Simulation summary

Compound  Theory  Remark  Harmonic lattice specific heat C_V at 500 K [J g⁻¹ K⁻¹]  Harmonic lattice specific heat C_V at 600 K [J g⁻¹ K⁻¹]
glassy In2O3–WO3–MgO (55 mol% In2O3, 24.8 mol% WO3, 20.2 mol% MgO)  r²SCAN+rVV10  a learned potential made the glass  0.426  0.439